r2SCAN run on NbRuIrZn [F-43m] finished: wavelength (dip in reflectance) = 520 nm, reflectance (dip in reflectance) = 51 %
r²SCAN+rVV10 shifted to the HSE06 gap run on Li2CeBr6 [P-31m] finished: calculated onset above band gap = 0.24 eV, onset of direct absorption at 10 per μm = 2.89 eV, direct absorption at 589 nm = 0.00 per μm, efficiency of an ideal solar cell 0.5 μm thick by direct absorption = 6.7 %
optB88-vdW run on LiBa2AlS4 [P21/m], (1 0 0)-oriented surface, 13.7 Å film finished: surface ionization energy = 5.34 eV
r2SCAN run on TlBaO3 [Imma] finished: energy of formation = -1.49 eV per atom
r2SCAN run on Sr2RuGaN [P4/mmm] finished: volume = 21.9 Å³ per atom
G0W0+BSE run on BaMg3C4N8 [R-3m] finished: binding energy of the lowest direct exciton = 1.005 eV, refractive index at 589 nm with excitons = 1.914
r²SCAN+rVV10 shifted to the HSE06 gap run on MoSbOF9 [P21/c] finished: refractive index at 589 nm (along b) = 1.58, refractive index at 589 nm (at 18° from c) = 1.59, refractive index at 589 nm (at 54° from a) = 1.64
r²SCAN with HSE06 band edges run on Zr3GeO8 [I-42m], Ge self-interstitial (Ge_i), in the growth that favours it most (remark: further charges may be stable) finished: formation energy with Fermi level in mid gap = 4.73 eV